Task: estimate the r2SCAN meta-GGA result for YCu$_{3}$S$_{3}$ [P$\bar{3}$1m, #162].
Answer: unit cell volume (Z = 2) 243.9 Å³

Q: What does HSEsol give for CoPtPd$_{2}$ [I$\bar{4}$m2, #119]?
A: The volume of the unit cell is 113.5 Å³ and the number of atoms in the cell is 8.

Q: What does DFT (PBE) give for hexagonal LaCl$_{3}$?
A: The volume of the unit cell is 218.8 Å³ and the number of formula units Z is 2.

Task: estimate the HSE06+D3 result for Ni$_{2}$B [I4/mcm, #140].
Answer: unit cell volume 98.52 Å³ and number of formula units Z 4

Task: estimate the r²SCAN+rVV10 result for Cs$_{2}$ScBrF$_{4}$ [P4/mmm, #123].
Answer: unit-cell volume (8 atoms) 180.9 Å³

Task: estimate the PET-OMAD-S+D3(BJ) (machine-learned potential) result for Mg$_{3}$Cd$_{2}$S$_{2}$Te$_{3}$ [Cm, #8].
Answer: cell volume 560.6 Å³ and number of formula units Z 2

Q: What does DFT (PBEsol) give for Ta$_{4}$SnC$_{2}$Se [P$\bar{6}$m2, #187]?
A: The volume of the conventional unit cell (Z = 1) is 119.0 Å³.

Q: What does DFT (PBEsol) give for PbCdSn$_{2}$Se$_{4}$ [Pmmm, #47]?
A: The conventional cell volume (8 atoms) is 206.4 Å³.